Simulation summary

ScLiGe (P63mc) by PBEsol -> lowest zone-centre optic mode frequency (negative when imaginary) 52.99 cm⁻¹
fluorite-type NbH2 (Fm-3m) by PET-OMAD-S (machine-learned potential) -> lowest zone-centre optic mode frequency (negative when imaginary) 1085 cm⁻¹
B2AsSb (P-4m2), +2.4% biaxial strain in the (001) plane by LAK -> lowest zone-centre optic mode frequency (negative when imaginary) 168.3 cm⁻¹
W4Nb (R-3m) by PBEsol -> lowest zone-centre optic mode frequency (negative when imaginary) 161.4 cm⁻¹, ρph(300 K) in the ab plane 4.285 μΩ·cm, phonon-limited resistivity along the c axis at room temperature 4.132 μΩ·cm, electron-phonon interaction constant lambda 0.204, mean free path le of conduction electrons at room temperature 22.99 nm